Calculated properties

| Crystal | Space group | Theory | Result |
|---|---|---|---|
| Pb2VO8Se2Cl | No. 4 | r²SCAN | volume of the unit cell (28 atoms) 444.4 Å³ |
| Rh5NiMo4Mg2 | No. 139 | r²SCAN | unit cell volume 345.8 Å³; number of formula units Z 2 |
| SnCuAu2 | No. 160 | BEEF-vdW | volume of the unit cell (hexagonal axes) 243.3 Å³; number of atoms in the cell 12; volume per atom 20.28 Å³ |
| Hg3Mg3S5Se | No. 156 | PBEsol+U | unit-cell volume (12 atoms) 294.8 Å³; volume per atom 24.57 Å³ |